Computed values

compound & symmetry & system & functional & result \\
\hline
wolframite InTaO4 & #13 & ε_[100] = -1%, uniaxial & PET-OMat-S (machine-learned potential) & energy relative to the unstrained cell 0.516 meV/atom; uniaxial stress, positive in tension -1.300 GPa \\
C6H8AgN3O2 & P21 & electrons & HSE06 + spin-orbit coupling & highest power factor over relaxation time (300 K) 6.8 ×10¹⁰ W/(m K² s); highest power factor over relaxation time (600 K) 11 ×10¹⁰ W/(m K² s); highest power factor over relaxation time (900 K) 13 ×10¹⁰ W/(m K² s) \\
orthorhombic TbAsSe & #62 & - & r2SCAN & rms displacement along one axis at 0 K (Tb) 0.033 Å; rms displacement along one axis at 0 K (As) 0.042 Å; rms displacement along one axis at 0 K (Se) 0.039 Å \\
monoclinic ordered Ge0.4375Si0.5625 & #6 & N at the Ge position, site 1b, x/a = 0.38, y/b = 0.5, z/c = 1.0 & r2SCAN with HSE06 band edges & unpaired electrons (charge 0) 1; unpaired electrons (charge -1) 0.00 \\
monoclinic Rb2SiTe2Se & #12 & - & r2SCAN+rVV10 & calculated band gap 1.8 eV \\
tetragonal Sr2Pt7ZnP3 & #119 & - & r2SCAN & nearest neighbours (Pt–P) 2.35 Å; nearest neighbours (Pt–Pt) 2.79 Å; nearest neighbours (Pt–Zn) 2.79 Å; nearest neighbours (Sr–P) 3.09 Å \\
Ta2Co3Sn & P63/mmc & - & r2SCAN & density of states within about 0.4 eV of the Fermi level 1.119 states/eV per atom \\
tetragonal MnSn2O6 & #136 & T = 600 K & r2SCAN+U & lattice thermal conductivity 13 W/(m K); isotopically pure lattice thermal conductivity 13 W/(m K); lattice thermal conductivity in 100 nm grains 8.3 W/(m K); lattice thermal diffusivity 3.8 mm²/s; isochoric heat capacity 3.40 MJ/(m³ K); heat capacity weighted anharmonic linewidth percent of frequency 1.9 \\